{"compound": "trigonal FrRbAg2Te2", "space_group": "P-3m1", "method": "GGA-PBEsol", "cell volume V (Z = 1) [Å³]": 211.1}